First-principles data

Calculations on tetragonal Co2HfSi2 [I4/mmm] with PBE yield a unit cell volume of 134.5 Å³ and a number of formula units Z of 2.